Computed values

crystal & theory & remark & result \\
\hline
MoTe2/In2Se3-tet van der Waals heterostructure & r2SCAN+rVV10 with HSE06 band edges & this method failed a lab check: barrier for holes & valence-band offset (In2Se3-tet minus MoTe2) -0.379 eV \\
MgCl2/HgI2 van der Waals heterostructure & r2SCAN+rVV10 with HSE06 band edges & this method failed a lab check: barrier for holes & valence-band offset (HgI2 minus MgCl2) 2.73 eV \\
MoTeSe/MoxW1−xS2 (x = 0.25) van der Waals heterostructure & r2SCAN+rVV10 with HSE06 band edges & this method failed a lab check: barrier for holes & valence-band offset (Mo0.25W0.75S2 minus MoTeSe) -0.206 eV \\
GaGeTe/MoSi2N4 van der Waals heterostructure & r2SCAN+rVV10 with HSE06 band edges & this method failed a lab check: barrier for holes & valence-band offset (MoSi2N4 minus GaGeTe) -0.634 eV \\